{"compound": "BiTa7O19", "space_group": "P-6c2", "method": "r²SCAN", "cell volume [Å³]": 673.4, "number of atoms in the cell": 54, "volume per atom [Å³]": 12.47}
{"compound": "Co2 Rh1", "space_group": "C2/m, No. 12", "method": "GGA-PBE", "cell volume (Z = 4) [Å³]": 146.6}
{"compound": "Ba1 F7 Fe1 Ni1", "space_group": "Imma, No. 74", "method": "GGA-PBE", "cell volume (40 atoms) [Å³]": 650.0}
{"compound": "Ag2 Pd1 Sr1", "space_group": "Cmcm, No. 63", "method": "MACE-MPA-0 (machine-learned potential)", "cell volume (16 atoms) [Å³]": 368.5, "volume per atom [Å³]": 23.03}
{"compound": "AgO (silver(II) oxide)", "space_group": "P42/mmc, No. 131", "method": "vdW-DF", "cell volume (Z = 2) [Å³]": 64.29}
{"compound": "Ge1 Hf1 V1", "space_group": "P4/nmm, No. 129", "method": "r²SCAN+rVV10", "cell volume (6 atoms) [Å³]": 97.86}
{"compound": "Al3 As2 P1", "space_group": "P3m1, No. 156", "method": "PET-OMat-S (machine-learned potential)", "cell volume [Å³]": 135.7, "number of formula units Z": 1}
{"compound": "LaAs (lanthanum arsenide)", "space_group": "F-43m, No. 216", "method": "PBE+D3", "cell volume [Å³]": 313.0, "number of formula units Z": 4}
{"compound": "kesterite CZTS", "method": "HSE12s", "cell volume (Z = 2) [Å³]": 325.2}
{"compound": "ScNbO4", "space_group": "P-4m2", "method": "r²SCAN", "cell volume (Z = 1) [Å³]": 63.54}
{"compound": "Ba1 Pt2 Zn2", "space_group": "I4/mmm, No. 139", "method": "r²SCAN+SOC", "cell volume (Z = 2) [Å³]": 208.4}
{"compound": "Cl6 Ni1 Ti1", "space_group": "R3, No. 146", "method": "MACE-MPA-0+D3(BJ) (machine-learned potential)", "cell volume (hexagonal axes, 24 atoms) [Å³]": 549.3, "volume per atom [Å³]": 22.89}
{"compound": "Cd2Hg4Zn6Te9Se3", "space_group": "Fmm2", "method": "GGA-PBEsol", "cell volume (96 atoms) [Å³]": 2837}
{"compound": "Al1 Lu2 O6 Sn3", "space_group": "C2/m, No. 12", "method": "HISS", "cell volume (Z = 2) [Å³]": 356.8}
{"compound": "Co3 Cu1", "space_group": "I4/mmm, No. 139", "method": "PET-OMat-S (machine-learned potential)", "cell volume (8 atoms) [Å³]": 88.79}
{"compound": "Ac3 Ce1 Rb4 S8", "space_group": "R-3m, No. 166", "method": "r²SCAN+rVV10", "cell volume (hexagonal axes) [Å³]": 1525, "number of atoms in the cell": 48}
{"compound": "Al1 C1 Hf1", "space_group": "Pmma, No. 51", "method": "r²SCAN", "cell volume (42 atoms) [Å³]": 574.1}
{"compound": "Li2Pd", "space_group": "R-3m", "method": "rev-vdW-DF2", "cell volume (hexagonal axes) [Å³]": 138.2, "number of formula units Z": 3}
{"compound": "Ge5 Pb1 Si4", "space_group": "R3m, No. 160", "method": "GGA-PBE", "cell volume (hexagonal axes) [Å³]": 718.3, "number of atoms in the cell": 30}
{"compound": "H1 Mn1 O2", "space_group": "Pmn21, No. 31", "method": "r²SCAN", "remark": "not the ground state", "cell volume [Å³]": 67.95, "number of formula units Z": 2}
{"compound": "Mn5Fe2Pd7", "space_group": "P4/mmm", "method": "HSE", "remark": "not the ground state; doubtful: the cell isn't fully relaxed", "cell volume (Z = 1) [Å³]": 214.5, "volume per atom [Å³]": 15.32}
{"compound": "Hf3 Mg1 N4", "space_group": "P63/mmc, No. 194", "method": "r²SCAN", "cell volume [Å³]": 182.4, "number of atoms in the cell": 16}
{"compound": "CuFeS2 (copper iron sulfide)", "space_group": "Pna21, No. 33", "method": "r²SCAN", "cell volume [Å³]": 288.6, "number of formula units Z": 4}
{"compound": "γ-Ti3O5", "space_group": "C2/c", "method": "r²SCAN+U", "cell volume [Å³]": 348.8, "number of formula units Z": 4, "volume per atom [Å³]": 10.90}